Computed values

ordered Mg0.5Zn0.5Se0.5S0.5 in No. 160, V(Zn) center, at the allowed chemical potentials that minimize its formation energy by r²SCAN with HSE06 band edges (remark: further charges may be stable) -> ΔH_f (E_F = E_VBM + E_g/2) 1.54 eV
LiNbO3-type zinc metastannate in No. 161, Pm(Zn) center, at the allowed chemical potentials that minimize its formation energy by r²SCAN with HSE06 band edges -> ΔH_f (E_F = E_VBM + E_g/2) -0.33 eV
orthorhombic inverse perovskite Ca3SiO in No. 62, Tm(Ca) center, 4c site (-0.0, 0.25, 0.04), most favorable growth conditions for this defect by r²SCAN with HSE06 band edges (remark: further charges may be stable) -> ΔH_f (E_F = E_VBM + E_g/2) 0.19 eV
InSbSe in Pm, O on Se's site, site 1a at 0.6 0 0.86, in the growth that favours it most by r²SCAN+rVV10 with HSE06 band edges -> ΔH_f (E_F = E_VBM + E_g/2) 0.87 eV
TiGe2O6 in C2/c, O vacancy, site 8f at 0.14 0.23 0.24, in the growth that favours it most by r²SCAN with HSE06 band edges -> ΔH_f (E_F = E_VBM + E_g/2) -0.07 eV
K4B10O15(OH)4 in C2/c, O vacancy, site 8f at 0.02 0.21 0.63, in the growth that favours it most by r²SCAN with HSE06 band edges (remark: further charges may be stable) -> ΔH_f (E_F = E_VBM + E_g/2) 3.43 eV
YScO3 (yttrium scandate) in No. 185, Y(Sc) center, at the allowed chemical potentials that minimize its formation energy by r²SCAN with HSE06 band edges (remark: further charges may be stable) -> ΔH_f (E_F = E_VBM + E_g/2) 0.42 eV
2H ε-gallium selenide, O(Se) center, 2i site, fractional coordinates 2/3, 1/3, 0.15, growth regime where this defect forms most readily by r²SCAN+rVV10 with HSE06 band edges -> ΔH_f (E_F = E_VBM + E_g/2) 0.93 eV
HgCd2Te3 in Cmc21, interstitial Te, in the growth that favours it most by r²SCAN+rVV10 with HSE06 band edges -> ΔH_f (E_F = E_VBM + E_g/2) 1.46 eV
InAsSe3 in No. 36, Se(In) center, at the allowed chemical potentials that minimize its formation energy by r²SCAN+rVV10 with HSE06 band edges (remark: further charges may be stable) -> ΔH_f (E_F = E_VBM + E_g/2) 1.11 eV
chalcopyrite GaAs0.5P0.5 in No. 122, As(Ga) center, at the allowed chemical potentials that minimize its formation energy by r²SCAN with HSE06 band edges -> ΔH_f (E_F = E_VBM + E_g/2) 1.78 eV
wurtzite-stannite Cu2MgSiSe4, V(Mg) center, at the allowed chemical potentials that minimize its formation energy by r²SCAN with HSE06 band edges (remark: further charges may be stable) -> ΔH_f (E_F = E_VBM + E_g/2) 0.43 eV
Sn2O(SO4) (tin(II) oxysulfate) in No. 114, F(O) center, Wyckoff position 8e (0.15, 0.32, 0.44), at the chemical potential limit most favorable to the defect by r²SCAN with HSE06 band edges -> ΔH_f (E_F = E_VBM + E_g/2) 0.53 eV
CuGa3As2Se2 in No. 115, V(Ga) center, defect at 1d (0, 0, 0.5), synthesis conditions under which it forms most readily by r²SCAN with HSE06 band edges -> ΔH_f (E_F = E_VBM + E_g/2) 2.20 eV
ordered Sn0.5Ge0.5Te in No. 160, F(Te) center, Wyckoff site 3a, (x, y, z) = (0, 0, 0.78), atomic chemical potentials minimizing the defect formation energy by r²SCAN+rVV10 with HSE06 band edges (remark: further charges may be stable) -> ΔH_f (E_F = E_VBM + E_g/2) 1.19 eV
Ca2ThSi8O20 in I422, Er on Ca's site, in the growth that favours it most by r²SCAN with HSE06 band edges -> ΔH_f (E_F = E_VBM + E_g/2) -0.55 eV
Rb2Pd3Se4 in No. 70, V(Rb) center, at the allowed chemical potentials that minimize its formation energy by r²SCAN+rVV10 with HSE06 band edges -> ΔH_f (E_F = E_VBM + E_g/2) 0.30 eV
ordered Sc0.125Ga0.875N in No. 8, V(Sc) center, at the allowed chemical potentials that minimize its formation energy by r²SCAN with HSE06 band edges -> ΔH_f (E_F = E_VBM + E_g/2) 5.94 eV
SrSnO3 (strontium stannate) in No. 63, Sn(i) center, at the allowed chemical potentials that minimize its formation energy by r²SCAN with HSE06 band edges (remark: further charges may be stable) -> ΔH_f (E_F = E_VBM + E_g/2) 3.92 eV
Ga2TeS4 in No. 87, Br(S) center, at the allowed chemical potentials that minimize its formation energy by r²SCAN+rVV10 with HSE06 band edges (remark: further charges may be stable) -> ΔH_f (E_F = E_VBM + E_g/2) 1.74 eV
Zn3BeSe4 in No. 121, V(Se) center, at the allowed chemical potentials that minimize its formation energy by r²SCAN with HSE06 band edges -> ΔH_f (E_F = E_VBM + E_g/2) 2.02 eV
Y6SeO12 in No. 148, C(O) center, Wyckoff site 18f, x = 0.03, y = 0.23, z = 0.4, chemical potentials fixed by the decomposition phases by r²SCAN with HSE06 band edges (remark: further charges may be stable) -> ΔH_f (E_F = E_VBM + E_g/2) 9.37 eV
Cu4SnP10 in No. 160, Se(P) center, 9b position, fractional coordinates 0.16, 0.84, 0.83, optimal growth conditions for forming the defect by r²SCAN with HSE06 band edges -> ΔH_f (E_F = E_VBM + E_g/2) 0.77 eV
Mg2Al2Se5 in No. 164, Sc(Mg) center, at the allowed chemical potentials that minimize its formation energy by r²SCAN+rVV10 with HSE06 band edges -> ΔH_f (E_F = E_VBM + E_g/2) -0.54 eV
paracelsian-type SrGa2Si2O8, Er(Sr) center, at the allowed chemical potentials that minimize its formation energy by r²SCAN with HSE06 band edges -> ΔH_f (E_F = E_VBM + E_g/2) 0.57 eV
Ca3Ga2P4 in No. 15, Ga(P) center, 8f site at (0.11, 0.33, 0.48), most favorable growth conditions for the defect by r²SCAN with HSE06 band edges -> ΔH_f (E_F = E_VBM + E_g/2) 1.93 eV
beta-gallium telluride, Se(Te) center, at the allowed chemical potentials that minimize its formation energy by r²SCAN+rVV10 with HSE06 band edges -> ΔH_f (E_F = E_VBM + E_g/2) 0.10 eV
Sr2YAlTe5 in No. 36, V(Y) center, at the allowed chemical potentials that minimize its formation energy by r²SCAN+rVV10 with HSE06 band edges (remark: further charges may be stable) -> ΔH_f (E_F = E_VBM + E_g/2) 1.70 eV
Rb2NaAl6F21 in No. 5, Al(Na) center, at the allowed chemical potentials that minimize its formation energy by r²SCAN with HSE06 band edges (remark: further charges may be stable; By its imaginary polar vibration the perfect crystal would distort at 0 K, and these numbers are for the undistorted form) -> ΔH_f (E_F = E_VBM + E_g/2) -2.58 eV
Ba2MgAs2 in No. 36, Ba(i) center, at the allowed chemical potentials that minimize its formation energy by r²SCAN+rVV10 with HSE06 band edges (remark: further charges may be stable) -> ΔH_f (E_F = E_VBM + E_g/2) 1.18 eV
NaCdAs in Pnma, interstitial H, in the growth that favours it most by r²SCAN with HSE06 band edges -> ΔH_f (E_F = E_VBM + E_g/2) 0.98 eV
10H-silicon carbide in No. 156, As(Si) center, 1c (2/3, 1/3, 0.7), at the chemical potentials most favorable to the defect by r²SCAN with HSE06 band edges -> ΔH_f (E_F = E_VBM + E_g/2) 1.57 eV